DFT results

## 4H-silicon carbide, N–P complex (N_{C}–P_{Si})
HSE results
net spin moment (charge +2): 0 μB
net spin moment (charge 0): 0 μB